Computed values

We ran r²SCAN+rVV10 on Al₅As₃Se₃ (#25) and found that its unit cell volume (11 atoms) is 261.6 Å³. When AlInN₂ (#166) is calculated with revPBE, the conventional cell volume (hexagonal axes) is 130.4 Å³ and the number of formula units Z is 3. We ran MACE-MPA-0 (machine-learned potential) on FeSe₄Ta₄Te₄ (#216) (remark: not the ground state) and found that its volume of the conventional unit cell (52 atoms) is 1297 Å³. We ran MACE-MPA-0+D3(BJ) (machine-learned potential) on AgBGeO₄ (#82) and found that its unit cell volume (14 atoms) is 171.0 Å³. When InSbTe2 (R3m) is calculated with r²SCAN+rVV10, the volume of the conventional unit cell (hexagonal axes, Z = 3) is 392.6 Å³ and the volume per atom is 32.72 Å³. We ran optB88-vdW on CGeHfZr (#187) and found that its cell volume (Z = 2) is 130.9 Å³ and its volume per atom is 16.36 Å³. We ran GGA-PBEsol on C₄H₇BrINTe₂ (#9) and found that its unit cell volume is 1017 Å³ and its number of formula units Z is 4. We ran GGA-PBEsol on CaIn₂Te₄ (#97) and found that its unit cell volume is 455.9 Å³ and its number of formula units Z is 2. We ran r²SCAN+rVV10 on MoRuSi (#187) and found that its unit-cell volume (Z = 1) is 41.56 Å³ and its volume per atom is 13.85 Å³. When Al5C3N (P63mc) is calculated with r2SCAN meta-GGA, the volume of the conventional unit cell is 203.2 Å³ and the number of formula units Z is 2. We ran GGA-PBEsol on O₂S₂TaY (#166) and found that its unit cell volume (hexagonal axes) is 269.0 Å³ and its number of formula units Z is 3. We ran r2SCAN meta-GGA on CGaHfNb (#156) and found that its unit cell volume is 182.8 Å³ and its number of atoms in the cell is 12. When P2S3 (P21/c) is calculated with HSE06+D3, the unit cell volume is 420.4 Å³ and the number of atoms in the cell is 20. We ran r²SCAN+rVV10 on GeITe (#2) and found that its cell volume (6 atoms) is 218.6 Å³. When F₆O₂Sb (#12) is calculated with r²SCAN+rVV10, the unit cell volume (Z = 4) is 546.1 Å³. When GeIn₂MgN₄ (#121) is calculated with GGA-PBEsol, the cell volume (Z = 2) is 217.0 Å³. When AuCu₃Pd₂ (#123) is calculated with PET-OMat-S (machine-learned potential), the volume of the unit cell is 84.05 Å³ and the number of formula units Z is 1. We ran PET-OMat-S (machine-learned potential) on inverse perovskite AlNTi₃ and found that its unit-cell volume (Z = 1) is 70.40 Å³. We ran r2SCAN meta-GGA on AuScO (P-1) and found that its unit cell volume is 1161 Å³ and its number of atoms in the cell is 78. When perite BiClO₂Pb is calculated with r²SCAN+rVV10, the volume of the conventional unit cell is 385.2 Å³, the number of atoms in the cell is 20 and the volume per atom is 19.26 Å³. When P₂SiTe₃Y₆ (#12) is calculated with r²SCAN+rVV10, the cell volume V is 627.8 Å³ and the number of formula units Z is 2. We ran r2SCAN meta-GGA on YSiHBrF3 (Pm) and found that its volume of the unit cell is 246.1 Å³ and its number of atoms in the cell is 14. We ran DFT-LDA on PbCl2-type BaCl₂ and found that its cell volume (Z = 4) is 324.5 Å³. When SrCaPd2Si2 (P4mm) is calculated with MS-PBEl, the volume of the conventional unit cell is 132.2 Å³, the number of atoms in the cell is 6 and the volume per atom is 22.03 Å³.